Computed values

[DFT-r2SCAN] MgZn3Bi2S (space group P4/mmm): volume of the conventional unit cell (7 atoms) = 179.9 Å³
[DFT-r2SCAN] Ag2HgGeSe3Te (space group Cm): unit cell volume = 445.6 Å³, number of atoms in the cell = 16, volume per atom = 27.85 Å³
[DFT-r2SCAN] IrSb2 (space group P21/c): unit-cell volume = 268.4 Å³, number of atoms in the cell = 12
[DFT-PBEsol] VPt2 (space group I41/amd): cell volume = 340.1 Å³, number of formula units Z = 8
[DFT-r2SCAN] ThMo2Si2C (space group P4/mmm): cell volume = 96.06 Å³, number of formula units Z = 1, volume per atom = 16.01 Å³
[HSEsol] BaPbTe2 (space group R-3m): volume of the unit cell (hexagonal axes, Z = 3) = 453.1 Å³
[DFT-r2SCAN] NiAs2O4 (space group P42/mbc): cell volume = 382.2 Å³, number of atoms in the cell = 28
[PET-OMAD-S (machine-learned potential)] HfSi3O8 (space group P2/m): cell volume (Z = 1) = 107.3 Å³